Computed values

| Compound | Space group | Theory | Result |
|---|---|---|---|
| BGaNP | #12 | HSE06+D3 | unit cell volume (16 atoms) 221.7 Å³ |
| Bi2K2Pd | #63 | r²SCAN+rVV10 | unit cell volume 666.8 Å³; number of formula units Z 4 |
| AlAu2LaO4 | #12 | hybrid DFT (HSE06) | unit cell volume 239.0 Å³; number of atoms in the cell 16 |
| Cd2SnS2Se | P3m1 | DFT (PBE) | unit cell volume (Z = 1) 171.0 Å³; volume per atom 28.50 Å³ |
| AgGaZr6 | #200 | DFT (PBEsol) | unit cell volume 161.8 Å³; number of atoms in the cell 8; volume per atom 20.23 Å³ |
| Ga2GeS | #122 | DFT (PBEsol) | unit cell volume 355.6 Å³; number of formula units Z 4 |
| Al | - | EAM (force field) | unit cell volume 66.44 Å³; number of atoms in the cell 4 |
| AgAu2HfZr5 | #42 | DFT (r2SCAN) | unit cell volume (36 atoms) 756.7 Å³ |
| Li3O6SbZn2 | #12 | DFT (r2SCAN) | unit cell volume (24 atoms) 230.4 Å³ |
| Na13C6H6Cl13 | Cccm | DFT (r2SCAN) | unit cell volume (Z = 4) 2578 Å³; volume per atom 16.96 Å³ |
| Al7CoCu2Ni3Pt | #38 | PET-OMat-S (machine-learned potential) | unit cell volume 356.4 Å³; number of formula units Z 2 |
| AlN4ScY2 | #10 | PET-MAD-S 1.6 (machine-learned potential) | unit cell volume (8 atoms) 98.30 Å³; volume per atom 12.29 Å³ |